First-principles data

r2SCAN+rVV10 and r2SCAN gives chalcopyrite AgGaSe2 a wavenumber of the most intense Raman band of 176 cm⁻¹, a % of total integrated Raman intensity in the dominant peak of 67, a Raman efficiency dS/dΩ of the most intense line of 6900 ×10⁻⁹ per cm per sr, a total Raman scattering efficiency S of 10000 ×10⁻⁹ per cm per sr and an average electronic dielectric constant of 7.75. In the lab, AgGaSe2 (I-42d) shows an electronic permittivity of 6.8 (298 K).

r2SCAN+rVV10 and r2SCAN gives Sn2SeS3 (space group Cm) a wavenumber of the most intense Raman band of 310 cm⁻¹, a % of total integrated Raman intensity in the dominant peak of 37, a Raman efficiency dS/dΩ of the most intense line of 3400 ×10⁻⁹ per cm per sr, a total Raman scattering efficiency S of 9100 ×10⁻⁹ per cm per sr and an average electronic dielectric constant of 7.27.